Computed values

Crystal & Symmetry & Method & Remark & Result \\
\hline
triclinic Cr$_{4}$Ti$_{5}$Si$_{3}$O$_{20}$ & P1 & r²SCAN+U & - & E$_{compound}$ − E$_{competing}$ phases 30 meV per atom \\
monoclinic CoAu$_{2}$O$_{5}$ & C2 & r2SCAN & - & E$_{compound}$ − E$_{competing}$ phases 199 meV per atom \\
rhombohedral Rb$_{4}$Ba$_{6}$Ni$_{5}$Ir$_{5}$O$_{30}$ & R$\bar{3}$m & r2SCAN & - & E$_{compound}$ − E$_{competing}$ phases 34 meV per atom; crystal binding energy relative to isolated atoms 4.79 eV atom⁻¹; density of states at the Fermi energy 0.26 per eV per atom \\
triclinic BaY$_{2}$Mg$_{2}$C$_{3}$ & P$\bar{1}$ & r2SCAN & - & E$_{compound}$ − E$_{competing}$ phases 61 meV per atom; crystal binding energy relative to isolated atoms 4.83 eV atom⁻¹; density of states at the Fermi energy 0.35 per eV per atom \\
triclinic CsK$_{4}$BaMg$_{8}$Ga$_{8}$(NO)F$_{48}$·2H$_{2}$O & P1 & r2SCAN & - & E$_{compound}$ − E$_{competing}$ phases 25 meV per atom \\
Y16Bi15CoO48 & P1 & r2SCAN & with spin-orbit coupling & E$_{compound}$ − E$_{competing}$ phases 89 meV per atom \\
trigonal Ta$_{2}$Si$_{4}$O$_{13}$ & P321 & r2SCAN & - & E$_{compound}$ − E$_{competing}$ phases 93 meV per atom \\
LuCuZn2Te4 & No. 160 & r²SCAN+rVV10 & - & E$_{compound}$ − E$_{competing}$ phases 28 meV per atom \\
K10Sn(PO4)4 & P1 & r²SCAN+rVV10 & - & E$_{compound}$ − E$_{competing}$ phases 15 meV per atom \\